Calculated properties

DFT-PBEsol run on NaNCS (space group R3m) (remark: without LO-TO splitting) finished: highest-frequency Γ mode without LO–TO splitting = 2071 cm⁻¹
PET-OMAD-S (machine-learned potential) run on In2GaN3 (space group I-4m2) (remark: without LO-TO splitting) finished: highest-frequency Γ mode without LO–TO splitting = 600 cm⁻¹
DFT-PBEsol run on RuAgRh2 (space group P3m1) (remark: without LO-TO splitting) finished: highest-frequency Γ mode without LO–TO splitting = 260 cm⁻¹
PET-OMat-S (machine-learned potential) run on LiAu5 (space group F-43m) (remark: without LO-TO splitting) finished: highest-frequency Γ mode without LO–TO splitting = 224 cm⁻¹
PET-OMat-S+D3(BJ) (machine-learned potential) run on ordered AlP0.25As0.25Sb0.5 (space group I-42m) (remark: without LO-TO splitting) finished: highest-frequency Γ mode without LO–TO splitting = 387 cm⁻¹
DFT-PBE run on CsCl-type RuSi (remark: without LO-TO splitting) finished: highest-frequency Γ mode without LO–TO splitting = 220 cm⁻¹
DFT (r2SCAN) run on ordered ZnTe0.25S0.75 (space group P-43m) (remark: without LO-TO splitting) finished: highest-frequency Γ mode without LO–TO splitting = 291 cm⁻¹
PET-OMat-S (machine-learned potential) run on Ga2CS (space group R3m), -1% uniaxial strain along [0001] (remark: without LO-TO splitting) finished: highest-frequency Γ mode without LO–TO splitting = 609 cm⁻¹